First-principles data

When K3Ba2WO6 [P-1] is calculated with HSE06, the theoretical least direct gap is 1.22 eV.